First-principles data

Ti2WNi (space group P4/mmm) | HSE | unit-cell volume 58.71 Å³ | number of formula units Z 1 | volume per atom 14.68 Å³
Ba4Ca3ScSb4 (space group I-42m) | r²SCAN | conventional cell volume 866.7 Å³ | number of atoms in the cell 24
Ni4Ta2O9 (space group Pbcn) | r2SCAN+U | unit cell volume 637.8 Å³ | number of atoms in the cell 60 | volume per atom 10.63 Å³
Ta3WC4 (space group C2/c) | GGA-PBE | unit cell volume 347.8 Å³ | number of atoms in the cell 32
BaPtSe6 (space group R-3) | r2SCAN+rVV10 | unit-cell volume (hexagonal axes) 599.8 Å³ | number of atoms in the cell 24 | volume per atom 24.99 Å³
HfV2C (space group Cmcm) | GGA-PBEsol | unit cell volume 198.3 Å³ | number of atoms in the cell 16
W3O8Cl2 (space group P6) | r²SCAN | volume of the conventional unit cell 1831 Å³ | number of formula units Z 6 | volume per atom 23.47 Å³
AuCuSi (space group F-43m) | r²SCAN | cell volume 189.4 Å³ | number of atoms in the cell 12
Sc5Al2Sb7 (space group C2/m) | GGA-PBE | cell volume V 714.6 Å³ | number of atoms in the cell 28
Ta2VCr (space group P4/mmm) | r²SCAN | unit cell volume (4 atoms) 60.72 Å³ | volume per atom 15.18 Å³
WAl (space group P4/mmm) | SCAN | cell volume 30.06 Å³ | number of formula units Z 1 | volume per atom 15.03 Å³
TiWNiAl (space group F-43m) | DFT-LDA | cell volume V (16 atoms) 217.3 Å³